Computed values

Compound; Space group; Case; Method; Result
SrTiP2O8; C2/m; -; mBEEF; energy of formation -3.06 eV per atom
Ba1 P4 Te2; Pnma; point defect O_P, Wyck. 4c, x/a = 0.1, y/b = 0.25, z/c = 0.67; hybrid DFT (HSE06); "transition level above valence band (+1/-1) 0.77 eV; transition level below conduction band (+1/-1) 0.93 eV"
LiCmOSe; P4/nmm; -; DFT (r2SCAN); "field gradient Vzz (Li) -0.041 ×10²¹ V/m²; field gradient's asymmetry (Li) 0.00; quadrupole coupling size (Li) 0.040 MHz; highest NQR line (Li) 0.020 MHz; field gradient Vzz (O) 0.34 ×10²¹ V/m²; field gradient's asymmetry (O) 0.00"
As1 Cu1 Se1; Pbcn; -; hybrid DFT (HSE06); calculated band gap 0.64 eV